Computed values

| Compound | Symmetry | Functional | Result |
|---|---|---|---|
| permingeatite (Cu₃SbSe₄) | - | r2SCAN meta-GGA | unit cell volume (Z = 2) 362.4 Å³ |
| scheelite-type KTcO4 | I41/a | r2SCAN meta-GGA | unit cell volume (24 atoms) 403.9 Å³ |
| Hf4TaN4 | I4/m | r2SCAN meta-GGA | unit cell volume (18 atoms) 225.0 Å³ |
| CoFe2F8 | I-42m | r²SCAN+U | unit cell volume (Z = 2) 243.8 Å³; volume per atom 11.08 Å³ |
| orthorhombic NbMoN₂ | Pmm2, No. 25 | SevenNet-0 (machine-learned potential) | unit cell volume (Z = 1) 42.82 Å³; volume per atom 10.71 Å³ |
| tetragonal RbNa₂H₂F | I4/mmm, No. 139 | r2SCAN meta-GGA | unit cell volume (Z = 2) 216.7 Å³ |
| orthorhombic Ca₃Zn₂O₅ | Pmn2₁, No. 31 | r2SCAN meta-GGA | unit cell volume 521.2 Å³; number of formula units Z 4; volume per atom 13.03 Å³ |
| Ca3NpHf2N6 | C2/m | r2SCAN meta-GGA | unit cell volume 329.0 Å³; number of formula units Z 2; volume per atom 13.71 Å³ |
| triclinic C₁₇H₁₂Cl₄N₂O₄ | P1̄, No. 2 | r²SCAN+rVV10 | unit cell volume (78 atoms) 897.8 Å³ |
| orthorhombic VOF (vanadium(III) oxyfluoride) | Pnma, No. 62 | r²SCAN+U | unit cell volume (Z = 4) 118.8 Å³ |
| Pd | Fm-3m | DFT-LDA | unit cell volume (4 atoms) 56.91 Å³ |
| monoclinic CoCl₃ (cobalt trichloride) | C2/m, No. 12 | rev-vdW-DF2 | unit cell volume 316.9 Å³; number of atoms in the cell 16 |